r2SCAN gives InSScSe in R3m, No. 160 (remark: signs depend on the cell's orientation) a r33 of 22.6 pm/V, a r22 of -5.58 pm/V, a r13 of 2.29 pm/V and a r51 of -1.20 pm/V.